Q: What does r2SCAN+rVV10 give for the Mössbauer hyperfine parameters of 121Sb in Ca2CdSb2 (Pnma, No. 62)?
A: The mean isomer shift δ with respect to InSb is 1.03 mm/s.